Calculated properties

[GGA-PBE] MgSnN2 [I-42d]: unit cell volume = 229.2 Å³, number of atoms in the cell = 16
[HSE] Ti3TaIn2 [No. 164]: cell volume (6 atoms) = 109.0 Å³, volume per atom = 18.17 Å³
[WC] La2YAlO6 [No. 148]: cell volume V (hexagonal axes, Z = 3) = 387.6 Å³, volume per atom = 12.92 Å³
[r²SCAN+U] MnTcO4 [No. 2]: unit cell volume (12 atoms) = 133.2 Å³, volume per atom = 11.10 Å³